Simulation summary

compound, symmetry, functional, result
Au2Sr5O8, "I4/mmm, tetragonal", DFT-r2SCAN, unit cell volume (Z = 2) 453.9 Å³
AgInTeS, I212121, DFT-r2SCAN, unit cell volume (16 atoms) 462.8 Å³
alpha-quartz GeO2, P3221, DFT-PBEsol, unit cell volume 122.8 Å³; number of atoms in the cell 9
PtSSe, "R-3m, rhombohedral", HSE06+D3, unit cell volume (hexagonal axes) 366.2 Å³; number of formula units Z 6
PtPdSi2, Pmn21, MACE-MPA-0 (machine-learned potential), unit cell volume 119.6 Å³; number of formula units Z 2
Ta2Sr3O3S4, "P63, hexagonal", SevenNet-0 (machine-learned potential), unit cell volume 510.9 Å³; number of atoms in the cell 24
NiCrP2, "P21/m, monoclinic", DFT-r2SCAN, unit cell volume (8 atoms) 97.60 Å³; volume per atom 12.20 Å³
VN, F-43m, PET-OMat-S (machine-learned potential), unit cell volume 87.92 Å³; number of formula units Z 4; volume per atom 10.99 Å³
Zr2AuC, P63/mmc, DFT-r2SCAN, unit cell volume (Z = 2) 136.0 Å³
Bi2CoTi4, "I4/mcm, tetragonal", DFT-r2SCAN, unit cell volume (Z = 4) 542.6 Å³
GaInO3, "P61, hexagonal", DFT-PBEsol, unit cell volume 474.3 Å³; number of atoms in the cell 30; volume per atom 15.81 Å³
Sc2SbSe, Pnma, DFT-PBEsol, unit cell volume 360.2 Å³; number of atoms in the cell 16